Simulation summary

Crystal	Space group	Functional	Result
Sr$_{2}$Ge$_{2}$S$_{5}$	No. 14	r²SCAN	elastic tensor component C$_{46}$ -3.6 GPa
Hf$_{2}$AlGe$_{3}$	No. 38	r²SCAN	elastic tensor component C$_{44}$ 87.6 GPa; elastic tensor component C$_{55}$ 78.2 GPa; elastic tensor component C$_{66}$ 125 GPa
Mo$_{3}$Co$_{2}$N	No. 213	r²SCAN	elastic tensor component C$_{11}$ 380 GPa; elastic tensor component C$_{12}$ 229 GPa; elastic tensor component C$_{44}$ 115 GPa
ordered La$_{3}$GeTe$_{1.5}$S$_{0.5}$	No. 12	r2SCAN+rVV10	elastic tensor component C$_{44}$ 64.9 GPa; elastic tensor component C$_{55}$ 29.7 GPa; elastic tensor component C$_{66}$ 24.7 GPa; elastic tensor component C$_{15}$ 18.6 GPa; elastic tensor component C$_{25}$ -10.8 GPa; elastic tensor component C$_{35}$ -9.8 GPa